Computed values

amorphous Se-Sb (45 at.% Sb, balance Se) by r2SCAN+rVV10 (remark: a learned potential made the glass) → harmonic heat capacity (100 K) 0.197 J/(g K), harmonic heat capacity (150 K) 0.225 J/(g K), harmonic heat capacity (200 K) 0.236 J/(g K), harmonic heat capacity (250 K) 0.242 J/(g K), harmonic heat capacity (300 K) 0.246 J/(g K), harmonic heat capacity (400 K) 0.249 J/(g K)
amorphous ZrON (38 at.% Zr, 34.1 at.% O and 27.9 at.% N) by r2SCAN+rVV10 (remark: a learned potential made the glass) → harmonic heat capacity (100 K) 0.167 J/(g K), harmonic heat capacity (150 K) 0.262 J/(g K), harmonic heat capacity (200 K) 0.336 J/(g K), harmonic heat capacity (250 K) 0.390 J/(g K), harmonic heat capacity (300 K) 0.430 J/(g K), harmonic heat capacity (400 K) 0.479 J/(g K)
amorphous Co-B-Si (28 at.% B and 10 at.% Si, balance Co) by r2SCAN meta-GGA (remark: a learned potential made the glass) → harmonic heat capacity (100 K) 0.214 J/(g K), harmonic heat capacity (150 K) 0.325 J/(g K), harmonic heat capacity (200 K) 0.399 J/(g K), harmonic heat capacity (250 K) 0.449 J/(g K), harmonic heat capacity (300 K) 0.482 J/(g K), harmonic heat capacity (400 K) 0.522 J/(g K)
amorphous AlHfON (20.8 at.% Al, 17.7 at.% Hf, 51 at.% O and 10.4 at.% N) by r2SCAN+rVV10 (remark: a learned potential made the glass) → harmonic heat capacity (500 K) 0.458 J/(g K), harmonic heat capacity (600 K) 0.478 J/(g K)